According to r2SCAN, HfNb2Mo2 (#63) has a width of the photon-energy range with hyperbolic dispersion of 0.00 eV and a mean imaginary part of the interband dielectric function from 800 to 2500 nm of 42.
At the r2SCAN level, ordered YNi2Ge0.5Si1.5 (#115) shows a width of the photon-energy range with hyperbolic dispersion of 0.00 eV and a mean imaginary part of the interband dielectric function from 800 to 2500 nm of 28.
At the r2SCAN level, Sr3Pd4In2 (#12) shows a width of the photon-energy range with hyperbolic dispersion of 0.00 eV and a mean imaginary part of the interband dielectric function from 800 to 2500 nm of 30.
According to r2SCAN, Zr4Mo3 (#191) has a width of the photon-energy range with hyperbolic dispersion of 0.00 eV and a mean imaginary part of the interband dielectric function from 800 to 2500 nm of 52.
According to r2SCAN, Ba3Pt7Cu2 (#166) has a width of the photon-energy range with hyperbolic dispersion of 0.00 eV and a mean imaginary part of the interband dielectric function from 800 to 2500 nm of 22.
According to r2SCAN, La2Au4Al3Ge (#115) has a width of the photon-energy range with hyperbolic dispersion of 0.00 eV and a mean imaginary part of the interband dielectric function from 800 to 2500 nm of 28.
At the r2SCAN level, EuAuCd (#62) shows a width of the photon-energy range with hyperbolic dispersion of 0.00 eV and a mean imaginary part of the interband dielectric function from 800 to 2500 nm of 42.
At the r2SCAN level, Mg3Sc4S8 (C2/m) shows a width of the photon-energy range with hyperbolic dispersion of 0.06 eV and a mean imaginary part of the interband dielectric function from 800 to 2500 nm of 1.4.